Computed values

orthorhombic ZrCaO₃, -1.6% uniaxial strain parallel to [010] by CAM-B3LYP => threshold energy for strong absorption (10 per micrometer) 9.157 eV, reflectance R at λ = 589 nm 8.282 %, refractive index n (λ = 589 nm) 1.808, extinction coefficient at 589 nm 0.000, refractive index n (λ = 193 nm) 1.980, extinction coefficient at 193 nm 0.000; vs experimental value: unstrained ZrCaO3 (orthorhombic perovskite, Pnma): refractive index 2.05 (at 589 nm, least principal value)
zincblende BAs (F4̄3m), Ga diffusing interstitially, charge state +1 by HSE06 (remark: r2SCAN's barrier changed by -0.38 eV from the smaller supercell to the larger, so it may not be converged in the cell's size; In r2SCAN a form with the displaced host atom further from the guest, or the host further rearranged, lies up to 0.8 eV below the lowest compact form; The lowest form's or the saddle's largest moves, in the smaller cell and then in HSE06, add up to over 0.8 Å, so HSE06's value is less sure) => 3D migration barrier 1.04 eV
Pd₂FeSc₃ (P4/mmm) by r²SCAN => magnetization M 0.20 Bohr magnetons per atom
MoV₃Se₈ (Pm) by r²SCAN+rVV10 => heat of formation -0.81 eV atom⁻¹
Ni(NH₂SO₃)₂·4H₂O (P1̄) by r²SCAN+U+rVV10 => distance to the convex hull 60 meV/atom, ρ_calc 2.26 g cm⁻³
6H-ZnS, Zn self-interstitial by r²SCAN with HSE06 band edges (remark: further charges may be stable) => (+2/+1) defect level above the top of the valence band 2.27 eV, (+2/+1) defect level below the bottom of the conduction band 1.12 eV, (+1/0) defect level above the top of the valence band 2.39 eV, (+1/0) defect level below the bottom of the conduction band 1.00 eV
Li2CaRuCl8 (P-1) by r²SCAN+rVV10 => m_e* (5° from [001]) 43 m0
UY₃Tl₄S₈ (R3̄m) by r²SCAN+rVV10 => basal-plane hole effective mass 2.2 m0, c-axis hole effective mass 6.0 m0
Ni₂Fe (Cmcm) by r²SCAN => L* 84, CIELAB red-green coordinate a* -2, CIELAB yellow-blue coordinate b* 0.00, C* (CIELAB color) 2
HfZrO4 (Pc), Al on Hf's site next to interstitial H, an ordered alloy by r²SCAN => association energy (> 0 is attractive) for Al_Hf⁰ + Hᵢ⁺¹ → (Al_Hf–Hᵢ)⁺¹ 0.27 eV, association energy (> 0 is attractive) for Al_Hf⁻¹ + Hᵢ⁺¹ → (Al_Hf–Hᵢ)⁰ 0.76 eV, association energy (> 0 is attractive) for Al_Hf⁻¹ + Hᵢ⁻¹ → (Al_Hf–Hᵢ)⁻² 0.00 eV
Al₂Ga₃N₂As₃ (R3m) by SevenNet-l3i5 (machine-learned potential) (remark: without LO-TO splitting) => highest phonon wavenumber at q = 0 (without LO–TO splitting) 586 cm^-1
Rb2TlTcI8 (P2/m) by r²SCAN+rVV10 => magnetization M 0.00 Bohr magnetons per atom
Ti₂GaN(0001) (P6₃/mmc)/KLaS₂(0001) (R3̄m) junction, fit 2 by r²SCAN+rVV10 => smallest cross-interface atomic separation 3.53 angstrom, interface dipole Δ 2.21 eV
PtZrS₃Se (Pm) by r²SCAN+rVV10 => average distance from the Zr site to its 6 nearest neighbors 2.587 angstrom
In₅Rh₆Ta (Cmmm) by r²SCAN => ρλ along the worst axis 41.5 ×10⁻¹⁶ Ω m²
AlAgHg₂S₄ (I4̄2m) by r²SCAN => minimum optical phonon frequency ω_min at the Γ point (imaginary modes negative) 24.61 cm^-1
K₂SeCl₂F₄ (I4/mmm) by r²SCAN => distance to the convex hull 73 meV/atom, cohesive energy 3.13 eV atom⁻¹, ρ_calc 2.82 g cm⁻³
MgSi₀.₇₅Ge₀.₂₅N₂ (Pna2₁), chemically disordered alloy by HSE06 => computed SOC-corrected band gap 5.18 eV, computed minimum direct energy gap 5.53 eV, computed band gap bowing parameter 0.37 eV
VBi₂CsO₆ (P2₁/m) by G₀W₀@r²SCAN (with r²SCAN's spin-orbit coupling added) => computed lowest direct G₀W₀ quasiparticle gap including SOC 4.30 eV, computed ΔE_g (direct minus fundamental, SOC-corrected G0W0) 0.09 eV
Au(001)/CoSi₂(111) (fluorite type) by r²SCAN+rVV10 => interfacial work of separation 2.73 J/m^2, min(W_sep, 2γ_metal) 2.73 J/m^2, angle of contact 16 °, interface spacing 1.91 angstrom
BiAu₃Ca₂ (P6/mmm) by r²SCAN => DOS at the Fermi level 0.47 per eV per atom
TaK₃Se₄ (Pnma) by r²SCAN+rVV10 => ratio of bulk to shear moduli (K/G) 2.24, longitudinal sound velocity v_L 2.76 km s⁻¹, transverse acoustic velocity 1.46 km s⁻¹, average sound velocity 1.63 km s⁻¹, Debye temperature θ_D 153 K, lower limit of lattice thermal conductivity 0.31 W/m-K
beta-Si3N4 (P63/m), interstitial P by r²SCAN with HSE06 band edges => (+2/+1) defect level above the top of the valence band 1.59 eV, (+2/+1) defect level below the bottom of the conduction band 4.18 eV, (+1/0) defect level above the top of the valence band 2.18 eV, (+1/0) defect level below the bottom of the conduction band 3.59 eV, (0/-1) defect level above the top of the valence band 3.21 eV, (0/-1) defect level below the bottom of the conduction band 2.56 eV
ordered In₁.₅Ga₀.₅O₃ (R3), carriers: electrons by PBEsol, with HSE06's band energies => electron mobility μ_e along the most favorable axis, from full electron–phonon matrix elements 480 cm2/V·s, μ_e ⊥ c (tetragonal, trigonal or hexagonal) 480 cm2/V·s, electron mobility μ_n parallel to c (tetragonal, trigonal or hexagonal symmetry) 400 cm2/V·s, product of the electron mobility and the 3/2 power of the relative DOS effective mass 45 cm2/V·s, electron momentum relaxation time 57 fs, abs(S) at n_e = 10¹⁸ cm⁻³ (same model) 250 uV/K